First-principles data

We ran DFT (r2SCAN) on SrGe7P12 [R-3] and found that its electron eff. mass (ab plane) is 0.97 mₑ and its effective electron mass in the c direction is 0.57 mₑ. We ran DFT (r2SCAN) on Sr2NCl (strontium nitride chloride) [R-3m] (calculated at 600 K) and found that its median group speed of heat-carrying modes in the direction of poorest heat conduction is 1.8 km/s and its median lifetime of the phonons responsible for heat conduction along the hardest heat-flow direction is 4.4 ps. We ran r2SCAN+rVV10 on C10H16N8O3 [I41] and found that its energy offset between the first and second valence bands is 0.00 eV. When Rb3LiPu2O9 [P-3m1] is calculated with r2SCAN+U, the largest on-site spin moment (sphere-integrated) is 1.32 μB. We ran Boltzmann equation in the hybrid HSE06 on Sc2SiTe [R-3m] (remark: without scattering by electrons; metallic, and in good metals electrons carry most of the heat; the lattice part leaves out scattering by electrons, so may be too high) and found that its electronic thermal conductivity at room temperature from the Wiedemann–Franz law (r2SCAN) is 34.00 W/(m·K), its κL anisotropy (max/min) at room temperature from the HSE06 phonon BTE is 1.01, its lattice contribution to the thermal conductivity at room temperature, minimized over direction (Boltzmann equation, HSE06 hybrid functional) is 8.17 W/(m·K), its average lattice thermal conductivity at room temperature from the Boltzmann transport equation (HSE06) is 8.25 W/(m·K) and its orientation-averaged phonon thermal conductivity at room temperature for a crystallite size of 20 nm, calculated with the HSE06 hybrid functional is 3.44 W/(m·K). When Zn2FeCr3O8 [R-3m] is calculated with r2SCAN+U, the C11 is 307 GPa, the C12 is 142 GPa, the C13 is 134 GPa, the C33 is 320 GPa, the C44 is 69.8 GPa and the C14 is 16.0 GPa. When V2CN [P3m1] (on the lattice of Ta2CN) is calculated with DFT (r2SCAN), the minimum optical phonon frequency ω_min at the Γ point (imaginary modes negative) is 125.1 cm^-1. We ran DFT (r2SCAN) on Ni3AuN [Pm-3m] and found that its formation enthalpy is -0.04 eV atom⁻¹. We ran vdW-DF-C09 on NaBaHgBi [F-43m] (remark: doubtful) and found that its hole conductivity effective mass (directional harmonic mean) is 0.210 mₑ. When Mo2IrO6 [P-3m1] (at 5 GPa) is calculated with SCAN (remark: not the ground state), the net magnetization is 0.44 μ_B/atom. We ran r2SCAN+rVV10 on SmYNBr3 [C2/m] and found that its formation enthalpy is -2.13 eV atom⁻¹. We ran r2SCAN and HSE06 on NaNd2RuO6 [P21/c] and found that its static relative permittivity is 17.4. Experiment gives FeSe2 (Pnnm) a Debye temperature of 366 K (calorimetric). We ran DFT (r2SCAN) on marcasite-type FeSe2 [Pnnm] and found that its highest phonon frequency ω_max is 353 cm^-1, its highest LO phonon frequency at Γ is 353 cm^-1, its average phonon frequency ⟨ω⟩ is 220 cm^-1, its Debye characteristic temperature from the first moment of the phonon spectrum is 422 K, its largest gap in the phonon spectrum is 0 cm^-1 and its vibrational zero-point energy is 40.9 meV/atom. When C15H9NO3 [P21] is calculated with r2SCAN+rVV10, the distance to the convex hull is 409 meV/atom, the cohesive energy per atom is 5.35 eV atom⁻¹ and the mass density is 1.48 g/cm³. When BaMgPd [Cmcm] is calculated with r2SCAN+rVV10, the imaginary part of the interband dielectric function at 0.5 eV is 44, the imaginary part of the interband dielectric function at 0.75 eV is 40, the imaginary part of the interband dielectric function at 1 eV is 38, the imaginary part of the interband dielectric function at 1.25 eV is 24, the imaginary part of the interband dielectric function at 1.5 eV is 14 and the imaginary part of the interband dielectric function at 2 eV is 8.4. When AgMnTe2 [R-3m] is calculated with DFT (r2SCAN), the nearest-neighbour bond length d(Mn–Te) is 2.84 Å and the nearest-neighbour bond length d(Ag–Te) is 2.98 Å.